{"formula": "Zr4GaGe7", "sg": "I-4m2", "xc": "r2SCAN", "K0 [GPa]": 118}
{"formula": "Ta7W", "sg": "P-4m2", "xc": "PET-OMAD-S (machine-learned potential)", "K0 [GPa]": 196}
{"formula": "YHfAg4", "sg": "Cmmm", "xc": "PBEsol", "K0 [GPa]": 112}
{"formula": "MnGaSn", "sg": "I4/mmm", "xc": "r2SCAN", "K0 [GPa]": 67}
{"formula": "ZrPt", "sg": "P4/nmm", "xc": "r2SCAN", "K0 [GPa]": 140}
{"formula": "NbIrCuAl", "sg": "F-43m", "xc": "r2SCAN", "K0 [GPa]": 213}
{"formula": "UVO5", "sg": "Pbcm", "xc": "r2SCAN+U", "K0 [GPa]": 163}
{"formula": "InSbS2", "sg": "P4/mmm", "xc": "r2SCAN", "K0 [GPa]": 63}
{"formula": "Mg2CdZnO4", "sg": "Pm", "xc": "MACE-MPA-0+D3(BJ) (machine-learned potential)", "K0 [GPa]": 112}
{"formula": "Cr3BO6", "sg": "Pnma", "xc": "r2SCAN", "K0 [GPa]": 220}
{"formula": "Li8Mn2Pa2O11", "sg": "P1", "xc": "r2SCAN+U", "K0 [GPa]": 73}
{"formula": "La3Cu2Ga4", "sg": "Cm", "xc": "r2SCAN", "K0 [GPa]": 59}
{"formula": "BaSc2Zn2", "sg": "Cmmm", "xc": "PET-OMat-S (machine-learned potential)", "K0 [GPa]": 25}
{"formula": "Mg4Pd2Ag3", "sg": "P-3m1", "xc": "r2SCAN", "K0 [GPa]": 86}
{"formula": "NbPd6Bi", "sg": "P4/mmm", "xc": "r2SCAN", "K0 [GPa]": 160}
{"formula": "Y2Ir2Ga3", "sg": "C2/m", "xc": "r2SCAN", "K0 [GPa]": 118}
{"formula": "Ta4VCo5", "sg": "P4/mmm", "xc": "MACE-MPA-0 (machine-learned potential)", "K0 [GPa]": 197}
{"formula": "Zn2GeSe4", "sg": "I-42m", "xc": "r2SCAN", "K0 [GPa]": 41}
{"formula": "Mg2AlGa3O8", "sg": "R-3m", "xc": "HSE06", "K0 [GPa]": 191}
{"formula": "Ca4PdCu3", "sg": "Pmm2", "xc": "r2SCAN", "K0 [GPa]": 43}
{"formula": "YRhC2", "sg": "Amm2", "xc": "r2SCAN", "K0 [GPa]": 162}
{"formula": "TiCoRuGa", "sg": "F-43m", "xc": "r2SCAN", "K0 [GPa]": 222}
{"formula": "Cu2CoIrS4", "sg": "Pm", "xc": "PET-OMat-S (machine-learned potential)", "K0 [GPa]": 102}
{"formula": "CaRuN3", "sg": "P2/m", "xc": "r2SCAN", "K0 [GPa]": 88}